DFT results

[r2SCAN] CaYAsSe (R3m): refractive index n_⊥ for polarisation normal to c = 2.944, refractive index n_c (E ∥ c) = 2.738
[r²SCAN+rVV10 with HSE06 band edges] Ru (0001)–ZnF₂ (100) (rutile type) interface: Schottky barrier Φ_n = 2.17 eV